- YNb2Ga2 in I4/mmm: DFT-r2SCAN energy above the ground-state hull 85 meV atom⁻¹, cohesive energy of the solid 4.98 eV per atom, N(E_F) 1.02 per eV per atom, bare linear specific-heat coefficient γ_b 12.10 mJ/(mol K²), density ρ 7.01 g/cm3
- Mg3Pt3CuZn2 in P-62m: DFT-r2SCAN energy above the ground-state hull 77 meV atom⁻¹, cohesive energy of the solid 3.81 eV per atom, N(E_F) 0.26 per eV per atom, bare linear specific-heat coefficient γ_b 5.58 mJ/(mol K²), density ρ 10.64 g/cm3, formation enthalpy with spin-orbit coupling -0.563 eV per atom
- Mg3TaPt12 in P4/mmm: DFT-r2SCAN energy above the ground-state hull 4 meV atom⁻¹, cohesive energy of the solid 5.77 eV per atom, N(E_F) 0.72 per eV per atom, bare linear specific-heat coefficient γ_b 27.0 mJ/(mol K²), density ρ 17.64 g/cm3, formation enthalpy with spin-orbit coupling -0.664 eV per atom
- Y6PtS5 in C2/m: DFT-r2SCAN energy above the ground-state hull 0.0 meV atom⁻¹, cohesive energy of the solid 5.89 eV per atom, N(E_F) 0.27 per eV per atom, bare linear specific-heat coefficient γ_b 7.7 mJ/(mol K²), density ρ 5.62 g/cm3, formation enthalpy with spin-orbit coupling -2.123 eV per atom
- Y4GePS2 in P2/m: DFT-r2SCAN energy above the ground-state hull 12 meV atom⁻¹, cohesive energy of the solid 5.64 eV per atom, N(E_F) 0.21 per eV per atom, bare linear specific-heat coefficient γ_b 3.92 mJ/(mol K²), density ρ 4.75 g/cm3
- PuPdPt2 in P4/mmm: DFT-r2SCAN energy above the ground-state hull 0.0 meV atom⁻¹, cohesive energy of the solid 5.54 eV per atom, N(E_F) 0.65 per eV per atom, bare linear specific-heat coefficient γ_b 6.12 mJ/(mol K²), density ρ 17.42 g/cm3, formation enthalpy with spin-orbit coupling -0.867 eV per atom
- BaSrPtAg in F-43m: DFT-r2SCAN energy above the ground-state hull 105 meV atom⁻¹, cohesive energy of the solid 3.60 eV per atom, N(E_F) 0.55 per eV per atom, bare linear specific-heat coefficient γ_b 5.20 mJ/(mol K²), density ρ 7.70 g/cm3, formation enthalpy with spin-orbit coupling -0.472 eV per atom
- Y2Sc3Ni2 in C2/m: DFT-r2SCAN energy above the ground-state hull 81 meV atom⁻¹, cohesive energy of the solid 4.43 eV per atom, N(E_F) 1.20 per eV per atom, bare linear specific-heat coefficient γ_b 19.88 mJ/(mol K²), density ρ 4.64 g/cm3
- LaZn13 in Fm-3c: DFT-r2SCAN energy above the ground-state hull 0.0 meV atom⁻¹, cohesive energy of the solid 1.90 eV per atom, N(E_F) 0.25 per eV per atom, bare linear specific-heat coefficient γ_b 8.3 mJ/(mol K²), density ρ 7.51 g/cm3
- Y6Ge3SeS2 in C2/m: DFT-r2SCAN energy above the ground-state hull 34 meV atom⁻¹, cohesive energy of the solid 5.40 eV per atom, N(E_F) 0.16 per eV per atom, bare linear specific-heat coefficient γ_b 4.4 mJ/(mol K²), density ρ 5.13 g/cm3
- Ni5GeS2 in I4/mmm: r²SCAN+rVV10 energy above the ground-state hull 3 meV atom⁻¹, cohesive energy of the solid 4.73 eV per atom, N(E_F) 0.40 per eV per atom, bare linear specific-heat coefficient γ_b 7.52 mJ/(mol K²), density ρ 6.67 g/cm3
- LaCu4As3 in P4/mmm: DFT-r2SCAN energy above the ground-state hull 42 meV atom⁻¹, cohesive energy of the solid 3.98 eV per atom, N(E_F) 0.35 per eV per atom, bare linear specific-heat coefficient γ_b 6.56 mJ/(mol K²), density ρ 7.36 g/cm3